Computed values

PET-MAD-S 1.6 (machine-learned potential) predicts that HgZn2S2Se (Imm2) has a unit cell volume (12 atoms) of 271.7 Å³ and a volume per atom of 22.64 Å³.